K2U2O7 in P21/c by r2SCAN → unit cell volume 368.7 Å³, number of atoms in the cell 22, volume per atom 16.76 Å³
1T-IrTe2 by rev-vdW-DF2 → unit cell volume 73.71 Å³, number of formula units Z 1
Zn2Se3O in Pn-3m, cubic by LDA → unit cell volume 214.7 Å³, number of atoms in the cell 12, volume per atom 17.89 Å³
Mn2ZrSe4 in P4122, tetragonal by r2SCAN → unit cell volume 678.2 Å³, number of formula units Z 4
Y2ReO5 in I4/m, tetragonal by r2SCAN → unit cell volume (Z = 4) 418.9 Å³
La2PNSe4 in P21/c, monoclinic by r2SCAN+rVV10 → unit cell volume (32 atoms) 822.7 Å³
Mn3Si6O16 in P-1 by r2SCAN+U+rVV10 → unit cell volume (Z = 2) 622.5 Å³
zinc-blende HgSe by WC → unit cell volume (8 atoms) 232.5 Å³, volume per atom 29.06 Å³
RaZrO3 in Pm-3m, cubic by r2SCAN+rVV10 → unit cell volume (5 atoms) 75.80 Å³
PbSn3SeS3 in Amm2, orthorhombic by PBEsol → unit cell volume (Z = 2) 398.9 Å³
Sr2AcPaO6 in P21/c by r2SCAN → unit cell volume 342.4 Å³, number of atoms in the cell 20
NbP in P-6m2 by LDA → unit cell volume (2 atoms) 30.69 Å³
CaTiSb2 in R3m, rhombohedral by PET-OMat-S (machine-learned potential) → unit cell volume (hexagonal axes, Z = 3) 322.7 Å³
YHf5N4 in C2/m, monoclinic by r2SCANh → unit cell volume 289.8 Å³, number of atoms in the cell 20
Ni2CuSn in P4/mmm, tetragonal by r2SCAN → unit cell volume (4 atoms) 51.78 Å³
Hf2TaNbGe2 in Immm, orthorhombic by r2SCAN → unit cell volume 218.8 Å³, number of formula units Z 2, volume per atom 18.24 Å³